Calculated properties

| Crystal | Space group | Method | Result |
|---|---|---|---|
| CdHgAgTe$_3$ | #12 | r2SCAN+rVV10 | total spin moment per formula unit 0.00 μB |
| Be$_2$SiC$_2$ | #25 | r2SCAN | total magnetic moment per formula unit 0.00 μB |
| FeMnO$_3$ | #2 | r2SCAN+U | magnetic moment per formula unit 1.0 μB |
| Ta$_5$ZrC$_2$ | #187 | r2SCAN | total spin moment 0.00 μB per formula unit |